Simulation summary

Co3Al3Si4 (Im-3m); r2SCAN; lightness in the CIE L*a*b* color space: 72; CIELAB red-green coordinate a*: 4; b*: 4; C*: 6
Y4Rh3Si (Pmm2); r2SCAN; lightness in the CIE L*a*b* color space: 81; CIELAB red-green coordinate a*: 0.00; b*: 2; C*: 2
ordered W0.5Mo0.5B (I4_1md); r2SCAN; lightness in the CIE L*a*b* color space: 84; CIELAB red-green coordinate a*: -4; b*: 7; C*: 8
Ho3Ir (Pnma); r2SCAN; lightness in the CIE L*a*b* color space: 75; CIELAB red-green coordinate a*: 2; b*: 4; C*: 5
Y3RuIn3Ge2 (P-62m); r2SCAN; lightness in the CIE L*a*b* color space: 74; CIELAB red-green coordinate a*: 2; b*: -8; C*: 8
rock-salt ytterbium monoxide; r2SCAN; lightness in the CIE L*a*b* color space: 62; CIELAB red-green coordinate a*: 3; b*: 7; C*: 8
Pt2CrAl (P4/mmm); r2SCAN; lightness in the CIE L*a*b* color space: 82; CIELAB red-green coordinate a*: -4; b*: 5; C*: 7
ScNi2In2 (P-3m1); r2SCAN; lightness in the CIE L*a*b* color space: 74; CIELAB red-green coordinate a*: 5; b*: -1; C*: 5
Ti6BP2 (P-62m); r2SCAN; lightness in the CIE L*a*b* color space: 79; CIELAB red-green coordinate a*: 2; b*: 14; C*: 14
BaSrPt8B2 (P6/mmm); r2SCAN; lightness in the CIE L*a*b* color space: 79; CIELAB red-green coordinate a*: -1; b*: 5; C*: 6
ScAgZn (P63/mmc); r2SCAN; lightness in the CIE L*a*b* color space: 78; CIELAB red-green coordinate a*: -1; b*: 3; C*: 3
TiV2Cr (P4/mmm); r2SCAN; lightness in the CIE L*a*b* color space: 77; CIELAB red-green coordinate a*: -1; b*: -3; C*: 3
CaRu2C2 (Fddd); r2SCAN; lightness in the CIE L*a*b* color space: 76; CIELAB red-green coordinate a*: -1; b*: 3; C*: 3
Cu2GaS3 (Imm2); r2SCAN; lightness in the CIE L*a*b* color space: 41; CIELAB red-green coordinate a*: -3; b*: -11; C*: 12
SrEuMnO4 (I4mm); r²SCAN+U; lightness in the CIE L*a*b* color space: 40; CIELAB red-green coordinate a*: 6; b*: -3; C*: 6
IrInGa (Pnma); r2SCAN; lightness in the CIE L*a*b* color space: 75; CIELAB red-green coordinate a*: -1; b*: 3; C*: 3